First-principles data

DFT-r2SCAN run on a-Al–O (40 at.% Al and 60 at.% O), substitutional Sn on the Al site (Sn_Al), mean over sites, Fermi level at the valence band's top, against grey Sn and fcc Al (remark: the same calculation in HSE06 failed its lab check; a learned potential made the glass) finished: formation energy (charge +1) = 3.04 eV, formation energy (charge 0) = 5.56 eV, formation energy (charge -1) = 7.75 eV
DFT-r2SCAN run on a-Ta–O (28.6 at.% Ta and 71.4 at.% O), substitutional Mg on the Ta site (Mg_Ta), mean over sites, Fermi level at the valence band's top, against hcp Mg and bcc Ta (remark: the same calculation in HSE06 failed its lab check; a learned potential made the glass) finished: formation energy (charge -1) = 7.25 eV, formation energy (charge -2) = 8.80 eV, formation energy (charge -3) = 9.67 eV
DFT-r2SCAN run on amorphous Hf2Si2O5N2, Os on Hf's site, mean over sites, Fermi level at the valence band's top, against hcp Os and hcp Hf (remark: the same calculation in HSE06 failed its lab check in oxides; a learned potential made the glass) finished: formation energy (charge +2) = 6.34 eV, formation energy (charge +1) = 7.04 eV, formation energy (charge 0) = 8.43 eV, formation energy (charge -1) = 10.28 eV, formation energy (charge -2) = 12.69 eV
DFT-HSE06 run on a-Y–O (40 at.% Y and 60 at.% O), substitutional H on the O site (H_O), mean over sites, Fermi level at the valence band's top, against H2 molecules and O2 molecules (remark: this method failed its lab check; a learned potential made the glass) finished: formation energy (charge +1) = 1.12 eV, formation energy (charge 0) = 5.65 eV, formation energy (charge -1) = 10.39 eV